r2SCAN with HSE06 band edges gives substitutional N on the O site (N_O) in Sr₆YAlB₆O₁₈ (R3̄) (site 18f at 0.03 0.87 0.15) a 300 K emission peak width (FWHM) for capture of a CBM electron by the 0 charge state of 0.76 eV. r2SCAN with HSE06 band edges predicts that O vacancy in wolframite InTaO4 (P2/c) (site 4g at 0.24 0.12 0.6) (remark: further charges may be stable) has a luminescence band width at room temperature for capture of a hole by the defect with charge 0 of 0.65 eV.